Formula  Symmetry  Method  Result
trigonal potassium gadolinium niobium oxide K<sub>3</sub>GdNb<sub>2</sub>O<sub>8</sub>  P-3m1  r²SCAN  energy above the convex hull 31 meV/atom; cohesive energy E<sub>c</sub> 5.82 eV/atom; volumetric mass density 3.92 g/cm3
BiInSe  Pnma  r2SCAN+rVV10  energy above the convex hull 0.0 meV/atom; cohesive energy E<sub>c</sub> 3.08 eV/atom; volumetric mass density 7.27 g/cm3; energy of formation including the spin-orbit interaction -0.438 eV/atom
tetragonal actinium tantalum sulfide AcTaS<sub>4</sub>  I4<sub>1</sub>/amd  r2SCAN+rVV10  energy above the convex hull 44 meV/atom; cohesive energy E<sub>c</sub> 5.74 eV/atom; volumetric mass density 4.99 g/cm3; energy of formation including the spin-orbit interaction -1.659 eV/atom
CsLiTiCl6  P312  r2SCAN+rVV10  energy above the convex hull 56 meV/atom; cohesive energy E<sub>c</sub> 3.75 eV/atom; volumetric mass density 2.48 g/cm3
cubic manganese plutonium fluoride MnPuF<sub>6</sub>  Fm-3m  r2SCAN+U  energy above the convex hull 58 meV/atom; volumetric mass density 4.51 g/cm3; energy of formation including the spin-orbit interaction -3.507 eV/atom
tetragonal lithium gallium aluminum telluride Li<sub>2</sub>GaAlTe<sub>4</sub>  I-4  r2SCAN+rVV10  energy above the convex hull 1 meV/atom; cohesive energy E<sub>c</sub> 3.27 eV/atom; volumetric mass density 4.36 g/cm3; energy of formation including the spin-orbit interaction -0.763 eV/atom
monoclinic Rb<sub>2</sub>O<sub>2</sub>F<sub>2</sub>  P2<sub>1</sub>/c  r²SCAN  energy above the convex hull 49 meV/atom; cohesive energy E<sub>c</sub> 3.36 eV/atom; volumetric mass density 3.00 g/cm3
GaPO4·H2O  C2/c  r²SCAN  energy above the convex hull 0.0 meV/atom; cohesive energy E<sub>c</sub> 4.69 eV/atom; volumetric mass density 3.63 g/cm3
cubic Sr<sub>4</sub>As<sub>2</sub>Te  Fd-3m  r2SCAN+rVV10  energy above the convex hull 102 meV/atom; cohesive energy E<sub>c</sub> 3.79 eV/atom; volumetric mass density 3.63 g/cm3; energy of formation including the spin-orbit interaction -1.448 eV/atom
hexagonal SrCa<sub>4</sub>P<sub>3</sub>O<sub>12</sub>F  P6<sub>3</sub>  r²SCAN  energy above the convex hull 4 meV/atom; cohesive energy E<sub>c</sub> 5.89 eV/atom; volumetric mass density 3.43 g/cm3
hexagonal Ca(OH)Br (calcium hydroxybromide)  P6<sub>3</sub>mc  r²SCAN  energy above the convex hull 0.0 meV/atom; cohesive energy E<sub>c</sub> 4.33 eV/atom; volumetric mass density 3.28 g/cm3
GaTi2V2Se8  Imm2  r²SCAN  energy above the convex hull 0.0 meV/atom; cohesive energy E<sub>c</sub> 4.33 eV/atom; volumetric mass density 5.27 g/cm3